DFT results

ordered Ta<sub>0.5</sub>Nb<sub>0.5</sub>Mo in P4/mmm, tetragonal by DFT (r2SCAN) -> Im ε<sub>inter</sub> at ħω = 0.5 eV 48, Im ε<sub>inter</sub> at ħω = 0.75 eV 32, Im ε<sub>inter</sub> at ħω = 1 eV 27, Im ε<sub>inter</sub> at ħω = 1.25 eV 28, Im ε<sub>inter</sub> at ħω = 1.5 eV 23, Im ε<sub>inter</sub> at ħω = 2 eV 17
ordered Sb<sub>2</sub>Se<sub>0.75</sub>S<sub>2.25</sub> in P-1, triclinic, nitrogen atom occupying a sulfur lattice site, 2i site, fractional coordinates 0.48, 0.81, 0.21, growth regime where this defect forms most readily by r2SCAN+rVV10 with HSE06 band edges (remark: further charges may be stable) -> defect formation energy at mid-gap 2.25 eV
In6As5N in P31m by PBE0 -> computed energy band gap 0.63 eV
CaMgTe<sub>2</sub>Mo<sub>2</sub>O<sub>12</sub> in P-4, tetragonal by hybrid DFT (HSE06) -> computed energy band gap 4.24 eV